Formula, Space group, System, Method, Remark, Result
L-antimony(III) oxyfluoride, -, S(F) defect, r2SCAN+rVV10 with HSE06 band edges, further charges may be stable, zero-phonon line (ZPL) for electron capture at q = 0 2.91 eV; structural relaxation energy after a defect of charge 0 captures an electron 0.68 eV; mean phonon energy of the q → q − 1 electron-capture transition with q = 0 48 meV; lower bound on the electron–phonon coupling strength (Huang–Rhys S) for electron capture at defect charge 0 14.3; classical barrier for nonradiative electron capture in the 0 charge state 1.83 eV; peak photon energy emitted if electron capture by the 0 charge state is radiative 2.23 eV
orthorhombic Sn3TiO8, No. 71, "V(O) defect, Wyckoff position 8m (0.24, 0, 0.19)", r2SCAN with HSE06 band edges, further charges may be stable, ZPL for capture of a valence-band hole (initial charge state 0) 2.37 eV; relaxation energy for hole capture in charge state 0 1.31 eV; average phonon energy ⟨ħω⟩ for hole trapping at a defect of charge 0 44 meV; lower bound to the Huang-Rhys S factor for hole capture at a centre in charge state 0 29.9; classical barrier for nonradiative hole capture in charge state 0 0.21 eV; luminescence band maximum for radiative capture of a hole by the defect with charge 0 1.06 eV